{"compound": "Hf₄GaAlC₂", "space_group": "P6̄m2", "method": "r2SCAN meta-GGA", "net magnetic moment [μB/formula unit]": 0.00}
{"compound": "NaNi₂As₂", "space_group": "I4/mmm", "method": "BEEF-vdW", "net magnetic moment [μB per formula unit]": 0.00}